DFT results

According to BEEF-vdW, SrPdAu4 in Amm2 has a volume of the conventional unit cell (12 atoms) of 264.3 Å³.